compound & functional & cell volume V (8 atoms) [Å³] \\
\hline
zinc-blende SiGe & CHGNet 0.3.0 (machine-learned potential) & 177.0 \\